formula; space group; theory; result
CoAg; Pmma, no. 51; EAM (force field); unit cell volume (Z = 2) 57.07 Å³
Ta3VO10; Pm, no. 6; PET-OMAD-S+D3(BJ) (machine-learned potential); "unit-cell volume 182.2 Å³; number of atoms in the cell 14"
La2Pd2Tl; P4/mbm, no. 127; MACE-MPA-0 (machine-learned potential); conventional cell volume (Z = 2) 254.8 Å³
Zn5NiV4O16; C2/m, no. 12; DFT (PBEsol); conventional cell volume (52 atoms) 566.4 Å³
HP3-SiS2; -; DFT (LDA); cell volume V (12 atoms) 248.6 Å³
Y2GaAlC; P4/mmm, no. 123; PET-OMat-S (machine-learned potential); "unit cell volume 97.08 Å³; number of atoms in the cell 5"
ordered In0.5Ga0.5As0.25P0.75; Pmm2, no. 25; PET-OMat-S (machine-learned potential); "unit-cell volume (8 atoms) 194.4 Å³; volume per atom 24.30 Å³"
Fe3O4; P21/m; r2SCAN+U; cell volume V (Z = 4) 306.6 Å³
Ga2Al6P6BiSb; Cm, no. 8; GFN1-xTB (tight binding); "cell volume 756.9 Å³; number of formula units Z 2; volume per atom 23.65 Å³"
ZrCrGe; I4/mmm, no. 139; hybrid DFT (HSE06); unit cell volume (12 atoms) 193.0 Å³
ordered GaP0.4Sb0.6; Imm2, no. 44; r2SCAN+D3(BJ)-ATM; "unit cell volume (20 atoms) 495.3 Å³; volume per atom 24.76 Å³"
K2CaCdSb2; P-4m2, no. 115; PET-MAD-S 1.6 (machine-learned potential); unit cell volume (Z = 1) 208.0 Å³